1. tetragonal Cu2GaBSe4 (space group I-4, no. 82): HSE06 hybrid DFT unit cell volume (16 atoms) 312.2 Å³
2. tetragonal CrGe2O6 (space group P42/mnm, no. 136): r2SCAN+U unit cell volume (Z = 2) 168.5 Å³
3. β-GaS (space group P63/mmc, no. 194): PBE+D3(BJ) unit cell volume (Z = 4) 171.6 Å³
4. cubic RuCu2Al (space group Fm-3m, no. 225): DFT (PBEsol) unit cell volume 200.9 Å³, number of formula units Z 4
5. YSc3O6 (space group Ia-3): r2SCAN meta-GGA unit cell volume (80 atoms) 1010 Å³
6. tetragonal LiSr2CuO4 (space group P4/mmm, no. 123): r2SCAN meta-GGA unit cell volume (Z = 1) 105.3 Å³
7. orthorhombic ordered In0.5Ga0.5S (space group I222, no. 23): vdW-DF unit cell volume (16 atoms) 418.7 Å³, volume per atom 26.17 Å³
8. monoclinic LiCuMgCrO4 (space group Cm, no. 8): r2SCAN+U unit cell volume 144.8 Å³, number of atoms in the cell 16
9. orthorhombic ZnSiN2 (space group Pna21): r2SCAN+D3(BJ) unit cell volume 162.7 Å³, number of atoms in the cell 16
10. monoclinic La2Cu5PdAl (space group Cm, no. 8): r2SCAN meta-GGA unit cell volume (Z = 2) 318.6 Å³
11. trigonal ScAgMo2O8 (space group P-3m1, no. 164): r2SCAN+rVV10 unit cell volume (Z = 1) 183.3 Å³, volume per atom 15.28 Å³
12. orthorhombic C4H8Cl3MnN (space group Cmc21, no. 36): r2SCAN+rVV10 unit cell volume 792.9 Å³, number of atoms in the cell 68, volume per atom 11.66 Å³
13. Nb2MoGe2 (space group P4/mbm): HSE06 hybrid DFT unit cell volume 160.1 Å³, number of atoms in the cell 10
14. rhombohedral IrPt2AgO6 (space group R3, no. 146): r2SCAN meta-GGA unit cell volume (hexagonal axes) 352.9 Å³, number of atoms in the cell 30, volume per atom 11.76 Å³
15. orthorhombic HfIrCoIn (space group Imm2, no. 44): SevenNet-0 (machine-learned potential) unit cell volume 131.9 Å³, number of atoms in the cell 8, volume per atom 16.49 Å³
16. CdI2-type H2ZnO2: MACE-MPA-0+D3(BJ) (machine-learned potential) unit cell volume (Z = 1) 41.38 Å³
17. SnGe4Te5 (space group I4/mmm): PET-OMat-S (machine-learned potential) unit cell volume 567.3 Å³, number of formula units Z 2, volume per atom 28.36 Å³
18. orthorhombic Li2Tl2GeTe4 (space group C222, no. 21): r2SCAN+rVV10 unit cell volume 570.4 Å³, number of formula units Z 2, volume per atom 31.69 Å³
19. CrRu3Si4 (space group R3): PET-OMat-S (machine-learned potential) unit cell volume (hexagonal axes, 24 atoms) 313.2 Å³
20. rhombohedral YScAsTe (space group R3m, no. 160): OFR2 unit cell volume (hexagonal axes) 291.5 Å³, number of formula units Z 3
21. tetragonal Ta3Ru (space group P4/mmm, no. 123): DFT (PBEsol) unit cell volume 66.04 Å³, number of atoms in the cell 4
22. orthorhombic ordered Ta1.5Nb0.5Si (space group Cmmm, no. 65): DFT (PBEsol) unit cell volume (24 atoms) 380.6 Å³
23. tetragonal SrRuPdGe2 (space group I-4m2, no. 119): r2SCAN meta-GGA unit cell volume 193.9 Å³, number of atoms in the cell 10, volume per atom 19.39 Å³
24. orthorhombic MgCo2SiC (space group Cmcm, no. 63): r2SCAN meta-GGA unit cell volume (Z = 4) 236.2 Å³